Simulation summary

Crystal, Space group, Case, Functional, Result, experiment
CaBiO3, R-3, -, r²SCAN, "plasma frequency ω_p 0.56 eV; rms electron group velocity at E_F 1.50 ×10⁵ m/s; ρ·λ 245 ×10⁻¹⁶ Ω m²; ω_p,min 0.17 eV; plasma frequency along the direction where it is highest 0.67 eV; best-axis ρλ 169 ×10⁻¹⁶ Ω m²", -
YNb2Fe9, R-3m, -, r²SCAN, smallest iron–iron separation d_min 2.40 Å; distance between the nearest niobium and iron atoms 2.84 Å; distance between the nearest yttrium and iron atoms 2.86 Å, -
BaGa2Po4, I422, -, r²SCAN+rVV10, distance between the nearest gallium and polonium atoms 2.74 Å; distance between the nearest barium and polonium atoms 3.64 Å, -
Dy2Co(SO4)2(TeO3)2, P-1, -, r²SCAN+U, rms displacement of O along the a axis at 298 K 0.115 Å; √⟨u_b²⟩ of O at 298 K 0.108 Å; root-mean-square displacement of oxygen along the c axis at 298 K 0.106 Å, -
Ag4SiO4, P4_2/n, "As-on-Si substitution, atomic chemical potentials pinned by the products of host decomposition", r²SCAN with HSE06 band edges, "defect formation energy ΔH_D,q (q = 0, E_F = E_V) 1.50 eV; defect formation energy ΔH_D,q (q = -1, E_F = E_V) 3.59 eV", -
Nb2Pd3S8(100) surface, Pbam, "top layer S, then Pd, S, S, Nb and S, from the bulk band edges", r²SCAN, surface ionization potential 5.7 eV, -
SrCu4Zn4, I4/m, -, r²SCAN, orbital-resolved DOS at E_F for Sr 4d (eV⁻¹ per Sr atom) 0.65; orbital-resolved DOS at E_F for Cu 3d (eV⁻¹ per Cu atom) 0.087; orbital-resolved DOS at E_F for Zn 3d (eV⁻¹ per Zn atom) 0.008, -
C10H18I2O4Sn, C2/c, -, r²SCAN+rVV10, ΔE(VB1–VB2) 0.09 eV, -
RbLiCrTe3, P2_1/m, -, r²SCAN+rVV10, Cr-projected spin moment magnitude from a calculation with spin-orbit coupling 3.07 μ_B; Te-projected spin moment magnitude from a calculation with spin-orbit coupling 0.14 μ_B; net spin magnetisation including spin-orbit coupling 2.59 μB per formula unit, -
La8AgGa2, C2/m, -, r²SCAN, orbital-resolved DOS at E_F for La 5d (eV⁻¹ per La atom) 0.88; orbital-resolved DOS at E_F for La 4f (eV⁻¹ per La atom) 0.11; orbital-resolved DOS at E_F for Ag 4d (eV⁻¹ per Ag atom) 0.062; orbital-resolved DOS at E_F for Ga 4s (eV⁻¹ per Ga atom) 0.026; orbital-resolved DOS at E_F for Ga 4p (eV⁻¹ per Ga atom) 0.31, -
KLi2BiCl6, R-3, -, r²SCAN+rVV10 shifted to the HSE06 gap, n_o(589 nm) 1.85; refractive index along the c axis at 589 nm 1.79, -
antipolar orthorhombic ZrO2, -, -, r²SCAN, frequency of the most intense IR-active phonon 362 cm-1; integrated molar absorption coefficient of the strongest IR band 849 km/mol; ΣI_IR 3802 km/mol; maximum polar LO phonon wavenumber 798 cm-1, "ZrO2 (fluorite, Fm-3m): zone-centre LO phonon = 680 cm⁻¹"
SrIr2Si2(100) surface, I4/mmm, thickness t = 16.4 Å, BLYP, calculated VBM–CBM gap 0.0 eV, -
Co2Pd3Ni2, R3m, -, GGA-PBEsol, lowest ω_opt(Γ) (< 0 if imaginary) 54.39 cm-1, -
cubic Laves phase ScNi2(110)/cubic In2O3(110) junction, -, -, r²SCAN+rVV10, smallest cross-interface atomic separation 1.97 Å; interfacial dipole -0.46 eV, -
chalcopyrite ZnGeAs2, I-42d, +1% biaxial strain in the (100) plane, r²SCAN, calculated minimum direct energy gap 0.508 eV, "unstrained ZnGeAs2 (chalcopyrite, I-42d): band gap = 1.15 eV (300 K)"